Crystal; Symmetry; System; Theory; Remark; Result; measured
C12H4N2Se2; P-1; -; r2SCAN+D3(BJ); -; mean electron effective mass 1.76 m_e; -
SrNb₂O₄; Pbcm; -; r²SCAN; -; "nearest neighbours (Nb–O) 2.11 Å; nearest neighbours (Sr–O) 2.40 Å"; -
Cu₄Zn; I4/m; -; r²SCAN; -; "mean Bader charge (Cu) -0.06 e; mean Bader charge (Zn) 0.24 e"; -
LaAl₄; I4/mmm; -; r²SCAN; -; "highest mode slope 7.2 cm-1/GPa; highest mode Gruneisen parameter 1.39; least Gruneisen parameter of modes from 50 cm-1 1.29; bulk modulus 72 GPa"; -
MgCdTe2; R3m; Mg migration by the vacancy mechanism, charge: 2, path: the easiest; HSE06 on a learned potential's paths; -; migration barrier 0.82 eV; -
ordered PtGe₀.₅Si₀.₅; Fm3̄m; using the Ru₂GeSi cell parameters; PBEsol; -; "density of states within about 0.2 eV of the Fermi level 0.303 states/eV per atom; mean Fermi velocity 10.11 10⁵ m/s"; -
Li₂Pt₃B; P4₃32; -; r²SCAN; -; net magnetic moment 0.0 μB/atom; -
ordered HfS₁.₆Se₀.₄; C2/m; atomically thin sheet, 1L nanosheet; LDA; doubtful: it includes the strain energy of another functional's geometry; formation energy -1.6 eV/atom; -
Ba₃SnTeS₄; Cmcm; -; r2SCAN+rVV10; -; mean electron effective mass 0.55 m_e; -
ordered KSnSe₂.₅S₀.₅; P1; -; PBEsol; -; "hole mass (harmonic mean over directions) 1.230 m_e; shear modulus (Hill average) 7.25 GPa; Young's modulus (Hill average) 19.07 GPa; highest zone-centre vibration of the computed cell 330.6 cm⁻¹; energy of mixing from KSnS3 and KSnSe3 in the P-1 structure 8.164 meV/atom; Poisson's ratio (Hill average) 0.314"; -
P42/mnm ZnF2(100) on Pnnm In4Te3(010); -; -; r2SCAN+rVV10; -; "work of separation 0.376 J/m²; shortest distance across 2.31 Å; interface dipole 0.975 eV"; -
Tl₂PtBr₂Cl₂; Pmm2; -; r2SCAN+rVV10; -; mean electron effective mass 0.69 m_e; -
La₄N₂S₃; Pnnm; mobile electrons; r2SCAN + spin-orbit coupling; -; "Seebeck coefficient at 300 K (doping 1e+18 per cm³) -511 μV/K; Seebeck coefficient at 300 K (doping 1e+19 per cm³) -315 μV/K; Seebeck coefficient at 300 K (doping 1e+20 per cm³) -138 μV/K; Seebeck coefficient at 300 K (doping 1e+21 per cm³) -32 μV/K"; -
C6H5Br3Se; C2/c; (010) surface, ending in half a plane of Br over 2 Se, from the bulk band edges; HSE06; -; surface electron affinity 4.6 eV; -
Ba (110)/wurtzite-structured BeO (101̄0) interface; -; -; r2SCAN+rVV10; this method failed a lab check: a work of adhesion's change between two substrates; "work of separation 0.620 J/m²; work of adhesion (at most twice the metal's surface energy) 0.619 J/m²; contact angle 56.4 degrees"; -
Ni5GeP; P4/mmm; -; r²SCAN; -; volume 11 Å³/atom; -
Co₂B; Fddd; -; r²SCAN; -; "nearest neighbours (B–B) 2.07 Å; nearest neighbours (Co–B) 2.12 Å"; -
Ba4ZnIn2; I4/mmm; -; r²SCAN; -; "quadrupole coupling size (Zn) 5.74 MHz; highest NQR line (Zn) 1.72 MHz; field gradient Vzz (In) -8.73 ×10²¹ V/m²; field gradient's asymmetry (In) 0.95; quadrupole coupling size (In) 163 MHz; highest NQR line (In) 25.1 MHz"; -
ordered W₀.₂₅Mo₀.₇₅S₂; P6̄m2; +1.12% [11̄00]/[0001] shear strain; HSE06+D3(BJ); -; "computed smallest direct gap 2.112 eV; energy relative to the unstrained cell 0.194 meV/atom; shear stress 0.320 GPa"; -
ScZr5Ni6; Immm; -; r²SCAN; -; "electrons per atom (filled shells, Sc 3d) 1.9; band centre from the Fermi level (filled shells, Sc 3d) -2.28 eV; electrons per atom (filled shells, Zr 4d) 3.2; band centre from the Fermi level (filled shells, Zr 4d) -2.35 eV; electrons per atom (filled shells, Ni 3d) 8.8; band centre from the Fermi level (filled shells, Ni 3d) -2.18 eV"; -
Cs₃NiCl₇; P4/mbm; -; HSE06; -; "computed least direct gap 1.84 eV; computed band gap with spin-orbit coupling 1.77 eV"; -
Ca3Al2Si4; C2/m; -; r²SCAN; -; "colour CIELAB (L*) 76; colour CIELAB (a*) 0.00; colour CIELAB (b*) 0.00; colour CIELAB (C*) 0.00"; -
orthorhombic perovskite CaTiO₃; -; -; r2SCANh; -; computed band gap 3.7 eV; band gap = 3.4 eV
Ba₃Sc₄O₉; R3̄; -; r²SCAN; -; "density 5.30 g/cm³; energy above competing phases -15 meV/atom; cohesive energy 6.51 eV/atom"; -
Co₄PdAl₅; P4/mmm; -; PBEsol; -; lowest optical phonon at the zone centre (negative if imaginary) 82.43 cm⁻¹; -
Ti₃Fe₂Co₄GaGe₂; P3m1; (112̄0) face; r²SCAN; -; surface energy 2.1 J/m2; -
BaAg₂GeSeS₃; P1; mobile electrons; r2SCAN + spin-orbit coupling; The undoped crystal's own electrons and holes change the coefficient by 10 μV/K or more up to 10¹⁸ per cm³ at 900 K, and the second set's often at heavier doping and lower temperature too. Those values hang on the gap, and on giving electrons and holes the same relaxation time. r2SCAN usually makes a gap too narrow. HSE06 gives these bands a gap of 1.46 eV; "highest power factor over relaxation time (300 K) 4.9 ×10¹⁰ W/(m K² s); highest power factor over relaxation time (600 K) 14 ×10¹⁰ W/(m K² s); highest power factor over relaxation time (900 K) 25 ×10¹⁰ W/(m K² s)"; -
PrNdNb2O8; I-4; -; r²SCAN; -; "hole mass (in the ab plane) 2.3 m_e; hole mass (along c) 12 m_e"; -
Ba₂Pt₄AuAs₃; P4̄m2; -; r²SCAN; -; "absorption of a small sphere in water (400 to 700 nm) 20 μm²/μm³; absorption of a small sphere in water (700 to 1350 nm) 8.3 μm²/μm³"; -
Co₂Fe₃W(PO₄)₆; R3; -; HSE06; -; computed least direct gap 2.02 eV; -
TaMnB₂; Pnma; -; r²SCAN; -; "quadrupole coupling size (Mn) 21.9 MHz; highest NQR line (Mn) 6.07 MHz"; -
Mg(HSeO₃)₂; P2₁/c; at 300 kelvin; r²SCAN; -; "lattice thermal conductivity (a) 3.6 W/(m K); lattice thermal conductivity (b) 2.4 W/(m K); lattice thermal conductivity (c) 3.2 W/(m K)"; -